With r2SCAN+rVV10, we obtain for C$_{3}$H$_{15}$Cl$_{3}$MnNO$_{3}$P (P2$_{1}$, #4) a Cl 3p orbital occupancy per atom of 5.7 and a centre of gravity of the occupied Cl 3p states with respect to the top of the valence band of -2.57 eV.
With DFT-r2SCAN, we obtain for Au$_{2}$BaMg$_{9}$ (I4$_{1}$/amd, #141) a Ba 5p orbital occupancy per atom of 6.0, an occupied Ba 5p band center relative to the Fermi level of -13.90 eV, an Au 5d orbital occupancy per atom of 9.8 and an occupied Au 5d band center relative to the Fermi level of -4.93 eV.
Calculations on Ca$_{2}$In$_{5}$Zn (I4/mmm, #139) with DFT-r2SCAN yield a Zn 3d orbital occupancy per atom of 10, an occupied Zn 3d band center relative to the Fermi level of -7.28 eV, an In 5s orbital occupancy per atom of 1.3, an occupied In 5s band center relative to the Fermi level of -5.15 eV, an In 5p orbital occupancy per atom of 2.3 and an occupied In 5p band center relative to the Fermi level of -2.63 eV.
With DFT-r2SCAN, we obtain for Cu$_{4}$Er$_{3}$Ge$_{4}$ (Immm, #71) a Ge 4p orbital occupancy per atom of 3.3 and an occupied Ge 4p band center relative to the Fermi level of -3.07 eV.
Calculations on B$_{2}$GaNb$_{4}$P (P-6m2, #187) with DFT-r2SCAN yield a Nb 4d orbital occupancy per atom of 4.1, an occupied Nb 4d band center relative to the Fermi level of -2.81 eV, a Ga 4s orbital occupancy per atom of 1.2, an occupied Ga 4s band center relative to the Fermi level of -5.99 eV, a Ga 4p orbital occupancy per atom of 2.0 and an occupied Ga 4p band center relative to the Fermi level of -2.33 eV.
Calculations on Zr5Fe4Zn (P4/mmm) with DFT-r2SCAN yield a Zr 4d orbital occupancy per atom of 3.2, an occupied Zr 4d band center relative to the Fermi level of -2.02 eV, a Fe 3d orbital occupancy per atom of 6.9, an occupied Fe 3d band center relative to the Fermi level of -1.62 eV, a Zn 3d orbital occupancy per atom of 9.9 and an occupied Zn 3d band center relative to the Fermi level of -7.24 eV.
Calculations on Rb3TiBr6 (P21/c) with r2SCAN+U+rVV10 yield a Rb 4p orbital occupancy per atom of 6.0, a centre of gravity of the occupied Rb 4p states with respect to the top of the valence band of -10.09 eV, a Ti 3d orbital occupancy per atom of 2.4, a centre of gravity of the occupied Ti 3d states with respect to the top of the valence band of -2.04 eV, a Br 4p orbital occupancy per atom of 5.6 and a centre of gravity of the occupied Br 4p states with respect to the top of the valence band of -2.11 eV.
With DFT-r2SCAN, we obtain for CFe$_{2}$Ga$_{2}$Sc (P4/mmm, #123) a Ga 4p orbital occupancy per atom of 2.4, an occupied Ga 4p band center relative to the Fermi level of -3.61 eV, a C 2p orbital occupancy per atom of 3.4 and an occupied C 2p band center relative to the Fermi level of -4.74 eV.
With DFT-r2SCAN, we obtain for BaMnO$_{6}$Po (P312, #149) an O 2p orbital occupancy per atom of 5.0 and a centre of gravity of the occupied O 2p states with respect to the top of the valence band of -2.12 eV.
With r2SCAN+U, we obtain for BiCoF6 (P-1) a F 2p orbital occupancy per atom of 5.6 and a centre of gravity of the occupied F 2p states with respect to the top of the valence band of -2.87 eV.
Calculations on Ba$_{2}$CeO$_{6}$U (C2/m, #12) with r2SCAN+U yield a U 6d orbital occupancy per atom of 1.6, a centre of gravity of the occupied U 6d states with respect to the top of the valence band of -5.36 eV, a U 5f orbital occupancy per atom of 2.6, a centre of gravity of the occupied U 5f states with respect to the top of the valence band of -3.15 eV, an O 2p orbital occupancy per atom of 4.8 and a centre of gravity of the occupied O 2p states with respect to the top of the valence band of -4.36 eV.
With DFT-r2SCAN, we obtain for Ba$_{2}$KO$_{10}$Ta$_{3}$ (P4/mmm, #123) a K 3p orbital occupancy per atom of 6.0, a centre of gravity of the occupied K 3p states with respect to the top of the valence band of -11.95 eV, a Ba 5p orbital occupancy per atom of 5.9, a centre of gravity of the occupied Ba 5p states with respect to the top of the valence band of -10.15 eV, a Ta 5d orbital occupancy per atom of 2.4 and a centre of gravity of the occupied Ta 5d states with respect to the top of the valence band of -3.37 eV.